Crystal, Space group, Functional, Result
ordered Mg₀.₇₅Zn₀.₂₅Se, #121, r²SCAN, cell volume V (16 atoms) 406.1 Å³
CaLa2RhO6, R-3, r²SCAN, "unit cell volume (hexagonal axes, 30 atoms) 408.5 Å³"